Computed values

Within r2SCAN+DMFT at 600 K with a fixed double counting, paramagnetic, Fe4 Si6 Y3 (Cmmm) (double counting: fixed, bands: r2scan, kelvin: 600) is found to have a paramagnet's gap by DMFT of 0.0 eV, a paramagnet's largest lasting local moment along one axis by DMFT of 1.00 μB and a largest instantaneous local moment along one axis by DMFT of 1.95 μB. Within r2SCAN+DMFT at 1500 K with a fixed double counting, paramagnetic, Co3 Ni1 (P6₃/mmc) (double counting: fixed, bands: r2scan, kelvin: 1500) is found to have a paramagnet's gap by DMFT of 0.0 eV, a paramagnet's largest lasting local moment along one axis by DMFT of 0.95 μB and a largest instantaneous local moment along one axis by DMFT of 1.59 μB. Within PBEsol+DMFT at 600 K with a fixed double counting, paramagnetic, Co1 Ni3 Si8 (Pm-3m) is found to have a paramagnet's gap by DMFT of 0.0 eV, a mass enhancement by DMFT of 1.08, an electronic heat capacity coefficient γ by DMFT, per formula unit of 5.2 mJ/(mol K²), an instantaneous local moment by DMFT of 1.28 μB and a lasting local moment by DMFT of 0.03 μB. Within PBEsol+DMFT at 600 K with a fixed double counting, paramagnetic, Fe10 Nb3 Sn5 Ti2 (Imm2) is found to have a paramagnet's gap by DMFT of 0.0 eV, a largest instantaneous local moment along one axis by DMFT of 2.32 μB and a paramagnet's largest lasting local moment along one axis by DMFT of 1.80 μB. Nb3Mn (Immm) was studied in PBEsol+DMFT at 600 K with a fixed double counting, paramagnetic, where its paramagnet's gap by DMFT equals 0.0 eV, its mass enhancement by DMFT equals 1.16, its electronic heat capacity coefficient γ by DMFT, per formula unit equals 7.1 mJ/(mol K²), its instantaneous local moment by DMFT equals 1.96 μB and its lasting local moment by DMFT equals 0.15 μB. Within PBEsol+DMFT at 600 K with a fixed double counting, paramagnetic, Co3 In6 Ni1 (Cm) (double counting: fixed, bands: pbesol, kelvin: 600) is found to have a paramagnet's gap by DMFT of 0.0 eV, a mass enhancement by DMFT of 1.68, an electronic heat capacity coefficient γ by DMFT, per formula unit of 37.6 mJ/(mol K²), a paramagnet's largest lasting local moment along one axis by DMFT of 0.49 μB and a largest instantaneous local moment along one axis by DMFT of 1.47 μB. Al1 Co2 Fe2 (R-3m) (j: 0.4, double counting: fixed, bands: pbesol, kelvin: 600) was studied in PBEsol+DMFT at 600 K with J = 0.4 eV and a fixed double counting, paramagnetic, where its paramagnet's gap by DMFT equals 0.0 eV, its mass enhancement by DMFT equals 2.37, its electronic heat capacity coefficient γ by DMFT, per formula unit equals 103.8 mJ/(mol K²), its paramagnet's largest lasting local moment along one axis by DMFT equals 1.27 μB and its largest instantaneous local moment along one axis by DMFT equals 1.97 μB. Within r2SCAN+DMFT at 600 K with J = 0.9 eV and a fixed double counting, paramagnetic, 1T-vanadium diselenide (j: 0.9, double counting: fixed, bands: r2scan, kelvin: 600) is found to have a paramagnet's gap by DMFT of 0.0 eV, a paramagnet's largest lasting local moment along one axis by DMFT of 0.86 μB and a largest instantaneous local moment along one axis by DMFT of 2.06 μB.